triclinic CuNiV4O12 (#2) (temperature: 300) was studied in Boltzmann equation in r2SCAN+U (remark: without scattering by spins), where its Tr(κph)/3 at 300 K from the phonon Boltzmann equation at the r2SCAN+U level equals 4.03 W m⁻¹ K⁻¹, its lattice thermal conductivity along the least conductive direction at 300 K (r2SCAN+U) equals 2.18 W m⁻¹ K⁻¹ and its κL,max/κL,min (r2SCAN+U, 300 K) equals 2.53.

Within Boltzmann equation in r2SCAN+U, monoclinic TlCoPO4 (#4) (temperature: 300) (remark: without scattering by spins) is found to have a Tr(κph)/3 at 300 K from the phonon Boltzmann equation at the r2SCAN+U level of 0.60 W m⁻¹ K⁻¹, a κ_lat along the lowest-conductivity axis (T = 300 K, BTE, r²SCAN+U) of 0.50 W m⁻¹ K⁻¹ and a ratio of maximum to minimum directional lattice thermal conductivity at 300 K from the Boltzmann transport equation with r2SCAN+U of 1.41.